Computed values

## hexagonal Mn1 Th6 Tl2 (space group #189)
r2SCAN results
energy of the cheapest swap of two unlike atoms: 0.75 eV

## cubic Li1 Mn1 Pt1 Sn1 (space group #216), elements: metals
r2SCAN results
energy of the cheapest swap of two unlike atoms: 0.64 eV